DFT results

Calculations on IrCoTi2 [P4/mmm] with r²SCAN yield an energy above the convex hull of 27 meV atom⁻¹, a cohesive energy of the solid of 6.01 eV atom⁻¹, a DOS at the Fermi level of 0.47 per eV per atom, an unenhanced Sommerfeld coefficient γ of 4.40 mJ/(mol K²), a calculated density of 10.19 g/cc and an energy of formation including the spin-orbit interaction of -0.704 eV atom⁻¹.
Calculations on Ga2Fe7La3 [R-3m] with r²SCAN yield an energy above the convex hull of 236 meV atom⁻¹, a cohesive energy of the solid of 4.18 eV atom⁻¹, a DOS at the Fermi level of 0.61 per eV per atom, an unenhanced Sommerfeld coefficient γ of 17.4 mJ/(mol K²) and a calculated density of 7.50 g/cc.